Calculated properties

At the r²SCAN level, arsenic dissolved at low concentration in hexagonal Hf<sub>3</sub>Cu<sub>4</sub>Si<sub>2</sub> in P-62m (remark: it replaces Si; with a chemical potential of -1.57 eV for the replaced atom) shows a ΔH<sub>sol</sub> (elemental solute reference) of -1.71 eV.
At the r²SCAN level, phosphorus dissolved at low concentration in orthorhombic LaRh<sub>3</sub>Si<sub>2</sub> in Imma (remark: it replaces Si; with a chemical potential of -2.19 eV for the replaced atom) shows a ΔH<sub>sol</sub> (elemental solute reference) of -2.13 eV.
At the r²SCAN level, a dilute Ge solute in Ni2Si in Pnma (remark: it replaces Si; with a chemical potential of -1.27 eV for the replaced atom) shows a ΔH<sub>sol</sub> (elemental solute reference) of -0.39 eV.
At the r²SCAN level, tellurium dissolved at low concentration in A15 V<sub>3</sub>Ge in Pm-3n (remark: it replaces Ge; with a chemical potential of -1.46 eV for the replaced atom) shows a ΔH<sub>sol</sub> (elemental solute reference) of -0.90 eV.
At the r²SCAN level, rhodium dissolved at low concentration in CsCl-type RuSi in Pm-3m (remark: it replaces Ru; with a chemical potential of -0.78 eV for the replaced atom) shows a ΔH<sub>sol</sub> (elemental solute reference) of -0.45 eV.
According to r²SCAN, gallium dissolved at low concentration in orthorhombic WGe<sub>2</sub> in Pnma (remark: it replaces Ge; with a chemical potential of 0.0 eV for the replaced atom) has a ΔH<sub>sol</sub> (elemental solute reference) of -0.06 eV.
According to r²SCAN, copper dissolved at low concentration in B2 RuAl in Pm-3m (remark: it replaces Ru; with a chemical potential of -0.44 eV for the replaced atom) has a ΔH<sub>sol</sub> (elemental solute reference) of -0.23 eV.
At the r²SCAN level, a dilute Mn solute in EuCdPb in P63mc (remark: it replaces Cd; with a chemical potential of -0.29 eV for the replaced atom) shows a ΔH<sub>sol</sub> (elemental solute reference) of 0.27 eV.
At the r²SCAN level, a dilute Pt solute in Mo in Im-3m (remark: it replaces Mo) shows a ΔH<sub>sol</sub> (elemental solute reference) of 0.35 eV, a ΔH<sub>sol</sub> at saturation of 1.05 eV, a relaxation volume ΔV<sub>rel</sub> of -0.3 Å³ per solute atom and a vacancy–solute binding energy at the most strongly binding neighbor site of 0.60 eV.
According to r²SCAN, a dilute Cr solute in BaTiCuAs2 in I-4m2 (remark: it replaces Ti; with a chemical potential of -1.73 eV for the replaced atom) has a ΔH<sub>sol</sub> (elemental solute reference) of -1.03 eV.
At the r²SCAN level, cobalt dissolved at low concentration in Zr<sub>3</sub>AlC<sub>2</sub> MAX phase (remark: it replaces Al; with a chemical potential of -0.73 eV for the replaced atom) shows a ΔH<sub>sol</sub> (elemental solute reference) of 1.11 eV.
At the r²SCAN level, a dilute Si solute in Hf3AlN in Cmcm (remark: it replaces Al; with a chemical potential of -1.05 eV for the replaced atom) shows a ΔH<sub>sol</sub> (elemental solute reference) of -1.85 eV.
According to r²SCAN, a dilute O<sub>N</sub> center in tetragonal HfTiN<sub>2</sub> in P4/mmm (remark: with a chemical potential of -2.92 eV for the replaced atom) has a ΔH<sub>sol</sub> (elemental solute reference) of -4.59 eV.
According to r²SCAN, antimony dissolved at low concentration in orthorhombic Pd<sub>3</sub>Te<sub>2</sub> in Cmcm (remark: it replaces Te; with a chemical potential of -0.46 eV for the replaced atom) has a ΔH<sub>sol</sub> (elemental solute reference) of -0.81 eV.
According to r²SCAN, a dilute Si solute in Mo2C in P-31m (remark: it replaces Mo; with a chemical potential of -0.02 eV for the replaced atom) has a ΔH<sub>sol</sub> (elemental solute reference) of 1.70 eV.
At the r²SCAN level, copper dissolved at low concentration in bcc Cr (remark: it replaces Cr) shows a ΔH<sub>sol</sub> (elemental solute reference) of 0.97 eV, a ΔH<sub>sol</sub> at saturation of 0.97 eV, a relaxation volume ΔV<sub>rel</sub> of 2.9 Å³ per solute atom and a μ<sub>solute</sub> of 0.3 μB.
According to r²SCAN, silicon dissolved at low concentration in rhombohedral Nb<sub>6</sub>Zn<sub>7</sub> in R-3m (remark: it replaces Zn; with a chemical potential of -0.38 eV for the replaced atom) has a ΔH<sub>sol</sub> (elemental solute reference) of -1.33 eV.
At the r²SCAN level, a dilute Mn solute in BaIn4 in I4/mmm (remark: it replaces In; with a chemical potential of -0.3 eV for the replaced atom) shows a ΔH<sub>sol</sub> (elemental solute reference) of 0.36 eV.
According to r²SCAN, manganese dissolved at low concentration in hexagonal SrCo<sub>2</sub>Al<sub>9</sub> in P6/mmm (remark: it replaces Co; with a chemical potential of -1.75 eV for the replaced atom) has a ΔH<sub>sol</sub> (elemental solute reference) of -0.30 eV.
According to r²SCAN, silicon dissolved at low concentration in cubic Ru<sub>9</sub>Zn<sub>7</sub>Sb<sub>8</sub> in Fm-3m (remark: it replaces Zn; with a chemical potential of -0.28 eV for the replaced atom) has a ΔH<sub>sol</sub> (elemental solute reference) of -1.53 eV.
According to r²SCAN, germanium dissolved at low concentration in orthorhombic Co<sub>2</sub>Si (remark: it replaces Si; with a chemical potential of -0.96 eV for the replaced atom) has a ΔH<sub>sol</sub> (elemental solute reference) of 0.11 eV.
According to r²SCAN, indium dissolved at low concentration in C49 TiSi<sub>2</sub> in Cmcm (remark: it replaces Si; with a chemical potential of -0.05 eV for the replaced atom) has a ΔH<sub>sol</sub> (elemental solute reference) of 1.15 eV.
At the r²SCAN level, cobalt dissolved at low concentration in tetragonal Ba<sub>2</sub>Mn<sub>3</sub>Sb<sub>2</sub>O<sub>2</sub> in I4/mmm (remark: it replaces Mn; with a chemical potential of -0.07 eV for the replaced atom) shows a ΔH<sub>sol</sub> (elemental solute reference) of 0.73 eV.
At the r²SCAN level, gold dissolved at low concentration in fcc Al (remark: it replaces Al) shows a ΔH<sub>sol</sub> (elemental solute reference) of -0.47 eV, a ΔH<sub>sol</sub> at saturation of 0.97 eV, a relaxation volume ΔV<sub>rel</sub> of 0.5 Å³ per solute atom and a vacancy–solute binding energy at the most strongly binding neighbor site of 0.20 eV.